At the r²SCAN level, tetragonal Y2ScPt3Si4 [P-4m2] shows a lightness (L*) of 75, a redness (a*) of 2, a CIE 1976 b* coordinate of 7 and a chroma C* of 7.
According to r²SCAN, orthorhombic In3GaAlSb5 [Imm2] has a calculated maximum gap around the Fermi energy of 0.340 eV and a calculated gap between the highest occupied and lowest unoccupied levels of 0.340 eV.
According to r²SCAN, a neutral Ni-on-Ag antisite in NiAgS4 [P2/c] (24-atom cell) has an average nearest-neighbor outward relaxation at the defect site of -0.208 Å and a maximum host-atom displacement of 0.399 Å.
At the SevenNet-0 (machine-learned potential) level, a neutral Ba vacancy in tetragonal Ba4BiP [P4/mmm] (relative to the pure elements, supercell of 24 atoms) shows a defect formation energy of 0.85 eV.
At the r²SCAN+rVV10 level, tetragonal AgAlCl4 [I-4] shows a mean atomic volume of 26.5 A^3/atom.
At the r²SCAN level, triclinic BaGeB2S6 [P1] shows a CBM effective mass of 1.40 m₀.
According to r²SCAN, hexagonal LaAuSn [P6_3mc] has a ρλ product along the least favorable axis of 428 ×10⁻¹⁶ Ω m².
At the r²SCAN+rVV10 level, PbNp2Br8 [C2/m] shows an E_f of -1.67 eV/atom.
At the r²SCAN level, cubic Ti2VCo [Fm-3m] shows a minimum titanium–cobalt bond distance d_min of 2.65 Å and a minimum titanium–vanadium bond distance d_min of 2.65 Å.
At the r²SCAN+rVV10 level, monoclinic C5H9N9 [P2_1/m] shows a CBM effective mass of 3.30 m₀.
At the r²SCAN+rVV10 with HSE06 band edges level, cubic GaAs (111)B with a cubic Li2S (111) overlayer, coincidence cell 2 shows a barrier height for holes going from the film to the substrate of -1.74 eV and a barrier height for electrons going from the substrate to the film of 1.28 eV.
According to PET-OMat-S (machine-learned potential), Rb2K2CdSb2 [R-3m] has an incompressibility of 11 GPa.
According to r²SCAN, monoclinic Na2PbTcF8 [P2/m] has a hull distance of 75 meV atom⁻¹, a cohesive energy of the solid of 4.18 eV/atom, a D_calc of 4.79 g/cm^3 and a formation energy with SOC of -2.630 eV/atom.
According to rSCAN, trigonal LiSrZnF6 [P312] (+1.5% biaxial (0001) strain at constant perpendicular cell length) has an electronic DOS in a window of about ±0.2 eV centered on the Fermi energy of 1.064 states/eV per atom.
At the r²SCAN+rVV10 level, monoclinic MgAl2I8 [C2/m] shows a V_zz(Mg) of 0.64 ×10²¹ V/m², a η of the EFG at Mg of 0.02, a Mg quadrupolar coupling magnitude of 3.07 MHz, a highest Mg NQR frequency of 0.921 MHz, a V_zz(Al) of -1.03 ×10²¹ V/m² and a η of the EFG at Al of 0.68.
At the a dielectric-dependent hybrid with spin–orbit coupling level, the SrZrO3–Ba0.5Pb0.5TiO3 heterointerface, coherently strained to (001)-oriented PrScO3 (remark: this method failed a lab check: barrier for electrons) shows a barrier height for electrons going from the first layer to the second layer of -2.003 eV.